hexagonal InHf₅ in P6̄2m, #189
functional: PET-OMat-S (machine-learned potential)
Voigt–Reuss–Hill shear modulus: 50.94 GPa
aggregate Young's modulus Y (VRH): 131.7 GPa
C11: 174.4 GPa
C12: 68.99 GPa
C13: 69.84 GPa
C33: 187.7 GPa